Computed values

Calculations on Lu2Mo2C3 [C2/m] (+1.5% biaxial strain in the (001) plane) with WC yield an electronic density of states near the Fermi level (within about 0.2 eV) of 0.324 states/eV per atom. With r2SCAN meta-GGA, we obtain for AuInS₂ [R3̄m, rhombohedral] a ρ_calc of 7.95 g/cm³, a cohesive energy (E_coh) of 3.22 eV atom⁻¹ and a density of states at the Fermi energy of 0.263 per eV per atom. Calculations on MgAl₂O₄ spinel with r²SCANh yield a static dielectric constant of 7.8. When MgAl2O4 (Fd-3m) is measured, the static permittivity is 8.3 (spinel, ceramic, at 9.3 GHz). With r2SCAN meta-GGA, we obtain for the VAu₅(110) surface [Cmmm, orthorhombic] (top layer half a layer of Au, then Au and Au) a displacement of surface gold atoms away from the middle of the slab of -0.20 Å.